We ran Boltzmann equation in r2SCAN+rVV10 on ZnHgTe2 in I-42d (temperature: 300) and found that its average κ_lat (r2SCAN+vdW, 300 K) is 1.07 W/(m·K), its lattice thermal conductivity along the least conductive direction at 300 K (BTE, r2SCAN) is 1.04 W/(m·K), its lattice thermal conductivity anisotropy ratio κ_max/κ_min at 300 K (BTE, r2SCAN) is 1.09, its mean fractional phonon linewidth at T = 300 K from r²SCAN Boltzmann transport calculations is 4.10 % and its fraction of the phonon thermal conductivity carried by interband tunneling at 300 K (r2SCAN BTE) is 8.14 %.